First-principles data

cooperite (PtS) by r²SCAN → mean static relative permittivity ε_s 13.7, mean polar phonon frequency 16 meV, ⟨ħω_ph⟩ 31 meV
cubic Ba2AlSbO6 (space group Fm-3m, cubic) by r²SCAN → mean static relative permittivity ε_s 16.0, mean polar phonon frequency 72 meV, ⟨ħω_ph⟩ 41 meV
Zn2(PO4)(OH) (space group P-1) by r²SCAN → mean static relative permittivity ε_s 7.9, mean polar phonon frequency 58 meV, ⟨ħω_ph⟩ 72 meV